When the lead copper iron selenide PbCu<sub>2</sub>FeSe<sub>4</sub> in I-42m, No. 121 is calculated with r2SCAN, the volume is 23.9 Å³/atom.
When MnInO(AsO<sub>4</sub>) in Pnma, No. 62 is calculated with r2SCAN+U+rVV10, the volume is 13.2 Å³/atom.
We ran r2SCAN on the manganese germanide Mn<sub>5</sub>Ge in P-62m, No. 189 and found that its volume is 10.9 Å³/atom.
We ran PET-OMat-S (machine-learned potential) on D022 VAl<sub>3</sub> and found that its volume is 14.7 Å³/atom.